Computed values

compound & symmetry & method & proportion of κ_L due to wave-like phonon tunnelling at 600 K (Boltzmann equation, r2SCAN) [%] & ratio of κ_L in the most conductive direction to that in the least conductive at 600 K (Boltzmann transport, r²SCAN) & lattice contribution to the thermal conductivity along the least conducting axis at 600 K, calculated by solving the BTE with the r²SCAN functional [W/mK] & mean relative phonon linewidth at 600 K (BTE, r2SCAN) [%] & Tr(κ_L)/3 (r2SCAN, T = 600 K) [W/mK] \\
\hline
AcO₄Ta & #36 & Boltzmann equation in r2SCAN & 36.00 & 2.67 & 1.12 & 7.80 & 1.89 \\